DFT results

- BiAsO3 in No. 14: r2SCAN+rVV10 monolayer ionization potential 6.01 eV, χ (monolayer) 1.98 eV, geometric thickness of one layer (without vdW radii) 4.35 Å, layer-to-layer distance in the crystal 6.17 Å, closest atomic contact between neighboring layers 2.82 Å